First-principles data

* tetragonal ScMg2Pd9 [P4/mmm]: r2SCAN mean interband ε2 from 800 to 2500 nm 25
* orthorhombic LaIr5P2 [Immm]: r2SCAN mean interband ε2 from 800 to 2500 nm 23
* CeZrTaN3 [P21/m]: r2SCAN mean interband ε2 from 800 to 2500 nm 31
* orthorhombic CaCuSn [Pnma]: r2SCAN mean interband ε2 from 800 to 2500 nm 18
* hexagonal CaLaNi6Pd2B2 [P6/mmm]: r2SCAN mean interband ε2 from 800 to 2500 nm 42
* SrZn3Al4 [P4/mmm]: r2SCAN mean interband ε2 from 800 to 2500 nm 29
* orthorhombic Ag4Au3In [Immm]: r2SCAN mean interband ε2 from 800 to 2500 nm 39
* tetragonal CuAg4 [P4/nmm]: r2SCAN mean interband ε2 from 800 to 2500 nm 4.2
* Ni2InGa [P63/mmc]: r2SCAN mean interband ε2 from 800 to 2500 nm 16
* orthorhombic SrRhBi2 [Immm]: r2SCAN+rVV10 mean interband ε2 from 800 to 2500 nm 27
* cubic Y6In2CO [Fm-3m]: r2SCAN mean interband ε2 from 800 to 2500 nm 9.2
* rhombohedral Ba2LaPd9 [R-3m]: r2SCAN mean interband ε2 from 800 to 2500 nm 28
* CuMn2O6 [P-31m]: r2SCAN+U+rVV10 mean interband ε2 from 800 to 2500 nm 8.3
* monoclinic Rh5B2 [C2/c]: r2SCAN mean interband ε2 from 800 to 2500 nm 77
* rhombohedral La8SnSb3Te4 [R-3m]: r2SCAN+rVV10 mean interband ε2 from 800 to 2500 nm 2.1
* tetragonal MgPd7Sb2 [I4/mmm]: r2SCAN mean interband ε2 from 800 to 2500 nm 35